Simulation summary

Within r²SCAN, C$_3$CoN$_3$Sr$_3$ [No. 176] is found to have a Fröhlich polaron constant α of conduction electrons of 1.81, an E$_b$ (electron polaron) of 76 meV, a polaron effective mass m*$_p$ (electron) of 1.3 m_e, a dimensionless Fröhlich hole–phonon coupling constant of 3.90, a polaron binding energy for holes of 168 meV and an effective mass of the hole polaron of 11 m_e.
Within r²SCAN, AlFO$_4$Sr$_3$ [No. 140] is found to have a Fröhlich polaron constant α of conduction electrons of 2.85, an E$_b$ (electron polaron) of 145 meV, a polaron effective mass m*$_p$ (electron) of 0.76 m_e, a dimensionless Fröhlich hole–phonon coupling constant of 6.65 and a ⟨ħω_LO⟩ of 49 meV.
InSiTe3 [P-31m] was studied in r2SCAN+rVV10 and r2SCAN, where its Fröhlich polaron constant α of conduction electrons equals 0.470, its E$_b$ (electron polaron) equals 7.8 meV, its polaron effective mass m*$_p$ (electron) equals 0.30 m_e, its dimensionless Fröhlich hole–phonon coupling constant equals 0.573, its polaron binding energy for holes equals 9.5 meV and its effective mass of the hole polaron equals 0.45 m_e.
Ag$_2$CdS$_4$Si [No. 121] was studied in r²SCAN, where its Fröhlich polaron constant α of conduction electrons equals 0.589, its E$_b$ (electron polaron) equals 19 meV, its polaron effective mass m*$_p$ (electron) equals 0.24 m_e, its dimensionless Fröhlich hole–phonon coupling constant equals 1.42, its polaron binding energy for holes equals 46 meV and its effective mass of the hole polaron equals 1.7 m_e.
Within r2SCAN+rVV10 and r2SCAN, K$_3$SbSe$_4$ (potassium tetraselenoantimonate) [No. 161] is found to have a Fröhlich polaron constant α of conduction electrons of 2.05, an E$_b$ (electron polaron) of 40 meV, a polaron effective mass m*$_p$ (electron) of 1.0 m_e, a dimensionless Fröhlich hole–phonon coupling constant of 2.83, a polaron binding energy for holes of 57 meV and an effective mass of the hole polaron of 2.4 m_e.
Within r²SCAN, TlAlF$_4$ (thallium tetrafluoroaluminate) [No. 15] is found to have a Fröhlich polaron constant α of conduction electrons of 6.78, a dimensionless Fröhlich hole–phonon coupling constant of 12.5 and a ⟨ħω_LO⟩ of 30 meV.
SrO$_2$ (strontium peroxide) [No. 15] was studied in r²SCAN, where its Fröhlich polaron constant α of conduction electrons equals 4.41, its E$_b$ (electron polaron) equals 225 meV and its ⟨ħω_LO⟩ equals 47 meV.
Al$_4$CdSSb$_4$ [No. 160] was studied in r2SCAN+rVV10 and r2SCAN, where its Fröhlich polaron constant α of conduction electrons equals 0.191, its E$_b$ (electron polaron) equals 6.0 meV, its polaron effective mass m*$_p$ (electron) equals 0.19 m_e, its dimensionless Fröhlich hole–phonon coupling constant equals 0.324, its polaron binding energy for holes equals 10 meV and its effective mass of the hole polaron equals 0.59 m_e.
Ca$_2$O$_6$SnZr [No. 146] was studied in r²SCAN, where its Fröhlich polaron constant α of conduction electrons equals 2.39, its E$_b$ (electron polaron) equals 181 meV, its polaron effective mass m*$_p$ (electron) equals 1.3 m_e and its ⟨ħω_LO⟩ equals 73 meV.
AgAl$_2$AuO$_4$ [No. 187] was studied in r²SCAN, where its Fröhlich polaron constant α of conduction electrons equals 0.736, its E$_b$ (electron polaron) equals 51 meV, its polaron effective mass m*$_p$ (electron) equals 0.66 m_e and its ⟨ħω_LO⟩ equals 71 meV.
Within r2SCAN+rVV10 and r2SCAN, INbO$_2$ [No. 62] is found to have a Fröhlich polaron constant α of conduction electrons of 1.37, an E$_b$ (electron polaron) of 75 meV and a ⟨ħω_LO⟩ of 56 meV.
chalcopyrite copper aluminum sulfide [No. 122] was studied in r²SCAN, where its Fröhlich polaron constant α of conduction electrons equals 0.396, its E$_b$ (electron polaron) equals 22 meV, its polaron effective mass m*$_p$ (electron) equals 0.41 m_e, its dimensionless Fröhlich hole–phonon coupling constant equals 0.717, its polaron binding energy for holes equals 39 meV and its effective mass of the hole polaron equals 1.3 m_e.
Within r²SCAN, GaO$_3$Y [No. 15] is found to have a Fröhlich polaron constant α of conduction electrons of 1.92, an E$_b$ (electron polaron) of 128 meV, a polaron effective mass m*$_p$ (electron) of 0.62 m_e, a dimensionless Fröhlich hole–phonon coupling constant of 4.83, a polaron binding energy for holes of 335 meV and a ⟨ħω_LO⟩ of 65 meV.
O$_5$ReSm$_2$ [No. 85] was studied in r²SCAN, where its Fröhlich polaron constant α of conduction electrons equals 2.42, its E$_b$ (electron polaron) equals 137 meV, its polaron effective mass m*$_p$ (electron) equals 1.7 m_e, its dimensionless Fröhlich hole–phonon coupling constant equals 3.50, its polaron binding energy for holes equals 207 meV and its ⟨ħω_LO⟩ equals 56 meV.
ZnIn2Se4 [P-42m] was studied in r2SCAN+rVV10 and r2SCAN, where its Fröhlich polaron constant α of conduction electrons equals 0.461, its E$_b$ (electron polaron) equals 11 meV, its polaron effective mass m*$_p$ (electron) equals 0.16 m_e, its dimensionless Fröhlich hole–phonon coupling constant equals 0.989, its polaron binding energy for holes equals 24 meV and its effective mass of the hole polaron equals 0.83 m_e.
LaAgO2 [R-3m] was studied in r²SCAN, where its Fröhlich polaron constant α of conduction electrons equals 2.08, its E$_b$ (electron polaron) equals 103 meV, its polaron effective mass m*$_p$ (electron) equals 1.2 m_e and its ⟨ħω_LO⟩ equals 48 meV.
Within r2SCAN+rVV10 and r2SCAN, BaOSb$_2$Sr$_3$ [No. 107] is found to have a Fröhlich polaron constant α of conduction electrons of 0.960, an E$_b$ (electron polaron) of 23 meV, a polaron effective mass m*$_p$ (electron) of 0.28 m_e, a dimensionless Fröhlich hole–phonon coupling constant of 1.29 and a polaron binding energy for holes of 32 meV.
Within r²SCAN, NaLiB4O7 [Fdd2] is found to have a Fröhlich polaron constant α of conduction electrons of 2.78, an E$_b$ (electron polaron) of 220 meV, a polaron effective mass m*$_p$ (electron) of 1.1 m_e, a dimensionless Fröhlich hole–phonon coupling constant of 9.43 and a ⟨ħω_LO⟩ of 76 meV.
Within r2SCAN+rVV10 and r2SCAN, LiSrSb [Pnma] is found to have a Fröhlich polaron constant α of conduction electrons of 1.04, an E$_b$ (electron polaron) of 23 meV, a polaron effective mass m*$_p$ (electron) of 0.55 m_e, a dimensionless Fröhlich hole–phonon coupling constant of 0.825, a polaron binding energy for holes of 18 meV and an effective mass of the hole polaron of 0.34 m_e.
Within r²SCAN, CaF2-type uranium dinitride is found to have a Fröhlich polaron constant α of conduction electrons of 0.592, an E$_b$ (electron polaron) of 43 meV, a polaron effective mass m*$_p$ (electron) of 1.0 m_e, a dimensionless Fröhlich hole–phonon coupling constant of 0.509, a polaron binding energy for holes of 37 meV and an effective mass of the hole polaron of 1.1 m_e.
CaO$_5$Ti$_2$ [No. 59] was studied in r²SCAN, where its Fröhlich polaron constant α of conduction electrons equals 2.80, its E$_b$ (electron polaron) equals 225 meV, its polaron effective mass m*$_p$ (electron) equals 2.8 m_e and its ⟨ħω_LO⟩ equals 79 meV.
Within r2SCAN+rVV10 and r2SCAN, LaRbS2 [R-3m] is found to have a Fröhlich polaron constant α of conduction electrons of 2.39, an E$_b$ (electron polaron) of 83 meV, a polaron effective mass m*$_p$ (electron) of 1.1 m_e, a dimensionless Fröhlich hole–phonon coupling constant of 3.16, a polaron binding energy for holes of 110 meV and an effective mass of the hole polaron of 2.6 m_e.
CaTeO$_4$ (calcium tellurate) [No. 60] was studied in r²SCAN, where its Fröhlich polaron constant α of conduction electrons equals 2.24, its E$_b$ (electron polaron) equals 143 meV, its polaron effective mass m*$_p$ (electron) equals 0.88 m_e, its dimensionless Fröhlich hole–phonon coupling constant equals 7.75 and its ⟨ħω_LO⟩ equals 62 meV.